Computed values

According to PET-MAD-S 1.6 (machine-learned potential), MoWO6 [P4mm] has a cell volume of 112.5 Å³, a number of formula units Z of 1 and a volume per atom of 14.06 Å³.

At the DFT-r2SCAN level, Ti3Ba5O11 [Amm2] shows a cell volume (Z = 4) of 1122 Å³.

According to DFT-r2SCAN, TaNb4C4 [Cm] has a cell volume of 442.4 Å³, a number of formula units Z of 4 and a volume per atom of 12.29 Å³.

At the DFT-PBEsol level, MgCd3Hg2Te6 [P3m1] shows a cell volume of 410.0 Å³, a number of formula units Z of 1 and a volume per atom of 34.17 Å³.

At the MS-PBEl level, Mn3Si [Pm-3m] shows a cell volume of 45.59 Å³ and a number of atoms in the cell of 4.

At the DFT-r2SCAN level, InBa3N [Pm-3m] shows a cell volume (5 atoms) of 175.4 Å³ and a volume per atom of 35.08 Å³.

According to OFR2, B20 MnSi [P213] has a cell volume (8 atoms) of 90.00 Å³.

At the DFT-r2SCAN level, MgZnTi2O6 [R3] shows a cell volume (hexagonal axes) of 308.1 Å³ and a number of formula units Z of 3.

At the DFT-r2SCAN level, BeAu2SiTe4 [I-4] shows a cell volume of 439.3 Å³ and a number of formula units Z of 2.

According to HSE06+D3, AlGaSc2S6 [R3m] has a cell volume (hexagonal axes) of 610.5 Å³, a number of formula units Z of 3 and a volume per atom of 20.35 Å³.

At the revPBE+D3(BJ) level, SrKCO3F [P-6m2] shows a cell volume (Z = 1) of 116.3 Å³.

At the DFT-r2SCAN level, ZnPtZr6 [I4/mmm] shows a cell volume of 334.4 Å³ and a number of formula units Z of 2.

At the DFT-r2SCAN level, 3R-AlAgO2 shows a cell volume (hexagonal axes) of 132.1 Å³ and a number of formula units Z of 3.

At the DFT-r2SCAN level, Zn15Ni2La2 [R-3m] shows a cell volume (hexagonal axes) of 902.3 Å³ and a number of formula units Z of 3.

At the optB88-vdW level, ZrSiO4 [P-3m1] shows a cell volume of 277.7 Å³, a number of formula units Z of 2 and a volume per atom of 23.14 Å³.

At the PET-OMat-S (machine-learned potential) level, TiNb5C5 [Cm] shows a cell volume (22 atoms) of 268.7 Å³ and a volume per atom of 12.22 Å³.

According to MACE-MPA-0 (machine-learned potential), InFeRh4Al2 [P4/mmm] (remark: not the ground state) has a cell volume of 115.7 Å³ and a number of atoms in the cell of 8.

According to PBE+D3(BJ), In2SeS [P-6m2] has a cell volume (8 atoms) of 221.2 Å³.

According to rMS-RPBEl, SnSc2Zr [P4/mmm] has a cell volume (Z = 1) of 90.81 Å³.

According to non-SCC DFTB (tight binding), SiO2 [P2_13] has a cell volume of 338.9 Å³, a number of formula units Z of 8 and a volume per atom of 14.12 Å³.

At the DFT-r2SCAN level, Rb3NaF4 [R-3m] shows a cell volume (hexagonal axes) of 468.0 Å³, a number of formula units Z of 3 and a volume per atom of 19.50 Å³.

At the DFT-r2SCAN level, NaTaB2O6 [R-3] shows a cell volume (hexagonal axes) of 327.9 Å³ and a number of formula units Z of 3.

At the DFT (LDA) level, CdZn3Mg4S8 [C2] shows a cell volume of 680.6 Å³ and a number of formula units Z of 2.

According to DFT-PBE, cubic perovskite FeSrO3 has a cell volume of 57.22 Å³, a number of atoms in the cell of 5 and a volume per atom of 11.44 Å³.

According to DFT-r2SCAN, Nb2Pd3Te8 [Pbam] has a cell volume of 731.6 Å³ and a number of atoms in the cell of 26.

According to DFT-PBEsol, Ag8CaSr3 [C2] has a cell volume (24 atoms) of 575.9 Å³ and a volume per atom of 24.00 Å³.

According to r2SCAN+rVV10, tetragonal Cu2BaS2 has a cell volume of 187.9 Å³ and a number of atoms in the cell of 10.

According to PET-OMAD-S (machine-learned potential), Zn4Hg3S7 [I-4m2] has a cell volume (28 atoms) of 605.3 Å³.

According to DFT-PBEsol, Mo2Ta5 [C2/m] has a cell volume (14 atoms) of 236.6 Å³ and a volume per atom of 16.90 Å³.

At the DFT-r2SCAN level, Rh2YGe [I4/mmm] shows a cell volume of 132.2 Å³ and a number of atoms in the cell of 8.

At the B3PW91 level, TaTlK2Se4 [I-42m] shows a cell volume (16 atoms) of 537.2 Å³ and a volume per atom of 33.57 Å³.

According to DFT-r2SCAN, LaSeF [P6_3/mmc] has a cell volume of 127.2 Å³ and a number of atoms in the cell of 6.